First-principles data

We ran DFT-r2SCAN on BaPdPtAu3 [P-6m2] (remark: metallic, and in good metals electrons carry most of the heat) and found that its bulk-to-shear modulus ratio is 2.77, its longitudinal sound velocity is 3.50 km s⁻¹, its transverse sound velocity is 1.73 km s⁻¹, its mean acoustic wave velocity is 1.94 km s⁻¹, its θD is 210 K and its κ_min is 0.51 W/m·K.
When Al8Pt3Y3 [C2/m, no. 12] is calculated with DFT-r2SCAN (remark: metallic, and in good metals electrons carry most of the heat), the bulk-to-shear modulus ratio is 1.98, the longitudinal sound velocity is 5.26 km s⁻¹, the transverse sound velocity is 2.89 km s⁻¹, the mean acoustic wave velocity is 3.22 km s⁻¹, the θD is 364 K and the κ_min is 0.89 W/m·K.
When Ag2PdMg3Y3 [P-62m, no. 189] is calculated with DFT-r2SCAN (remark: metallic, and in good metals electrons carry most of the heat), the bulk-to-shear modulus ratio is 3.66, the longitudinal sound velocity is 4.10 km s⁻¹, the transverse sound velocity is 1.83 km s⁻¹, the mean acoustic wave velocity is 2.07 km s⁻¹, the θD is 217 K and the κ_min is 0.54 W/m·K.
When ZnY6Si2S14 [P3, no. 143] is calculated with DFT-r2SCAN, the bulk-to-shear modulus ratio is 2.12, the longitudinal sound velocity is 5.49 km s⁻¹, the transverse sound velocity is 2.95 km s⁻¹, the mean acoustic wave velocity is 3.30 km s⁻¹, the θD is 357 K and the κ_min is 0.84 W/m·K.
When BiSn2Au [Cmcm, no. 63] is calculated with r2SCAN+rVV10 (remark: metallic, and in good metals electrons carry most of the heat), the bulk-to-shear modulus ratio is 5.35, the longitudinal sound velocity is 2.70 km s⁻¹, the transverse sound velocity is 1.05 km s⁻¹, the mean acoustic wave velocity is 1.19 km s⁻¹, the θD is 117 K and the κ_min is 0.29 W/m·K.
We ran r2SCAN+rVV10 on C9H14CdN3NaO10 [P-1] and found that its bulk-to-shear modulus ratio is 2.62, its longitudinal sound velocity is 4.32 km s⁻¹, its transverse sound velocity is 2.17 km s⁻¹, its mean acoustic wave velocity is 2.44 km s⁻¹, its θD is 348 K and its κ_min is 1.1 W/m·K.
When NiTiP2 [Pnma, no. 62] is calculated with DFT-r2SCAN (remark: metallic, and in good metals electrons carry most of the heat), the bulk-to-shear modulus ratio is 1.62, the longitudinal sound velocity is 7.29 km s⁻¹, the transverse sound velocity is 4.24 km s⁻¹, the mean acoustic wave velocity is 4.70 km s⁻¹, the θD is 592 K and the κ_min is 1.6 W/m·K.
When Pd4GaAl3 [R-3m] is calculated with DFT-r2SCAN (remark: metallic, and in good metals electrons carry most of the heat), the bulk-to-shear modulus ratio is 3.26, the longitudinal sound velocity is 5.34 km s⁻¹, the transverse sound velocity is 2.49 km s⁻¹, the mean acoustic wave velocity is 2.80 km s⁻¹, the θD is 344 K and the κ_min is 0.98 W/m·K.